{"compound": "CrCl₃·6H₂O", "space_group": "R3̄c, No. 167", "method": "r²SCAN+U+rVV10", "magnetic moment [μB/atom]": 0.14}
{"compound": "Mg3MnN4", "space_group": "Pmn21", "method": "r²SCAN + SOC", "spin magnetisation [T]": 0.12}
{"compound": "RuCr₄Ta₅", "space_group": "P4/mmm, No. 123", "system": "Mössbauer signal from 99Ru nuclei", "method": "r²SCAN", "isomer shift against Ru metal (Ru) [mm/s]": 0.02, "quadrupole coupling (Ru) [mm/s]": -0.21, "field gradient Vzz (Ru) [×10²¹ V/m²]": -2.69, "field gradient's asymmetry (Ru)": 0.00}
{"compound": "V₂Ta₂CN₃", "space_group": "P3m1, No. 156", "method": "optB88-vdW", "density of states within about 0.4 eV of the Fermi level [states/eV per atom]": 0.702}